DFT results

With r2SCAN shifted to the HSE06 gap + spin-orbit coupling, we obtain for Pb2BrCl3 (space group P3m1) an onset of direct absorption at 1 per μm of 3.27 eV, a calculated onset above band gap of 0.22 eV, an onset of direct absorption at 10 per μm of 3.91 eV, a direct absorption at 589 nm of 0.00 per μm and an efficiency of an ideal solar cell 0.5 μm thick by direct absorption of 2.2 %.
With r2SCAN+rVV10 shifted to the HSE06 gap, we obtain for C16H12FeN8 (space group C2/c) an onset of direct absorption at 1 per μm of 3.39 eV, a calculated onset above band gap of 0.00 eV, an onset of direct absorption at 10 per μm of 3.69 eV, a direct absorption at 589 nm of 0.00 per μm and an efficiency of an ideal solar cell 0.5 μm thick by direct absorption of 1.8 %.